{"compound": "KGdSiS4", "space_group": "P21", "method": "HSE06", "calculated band gap [eV]": 3.76}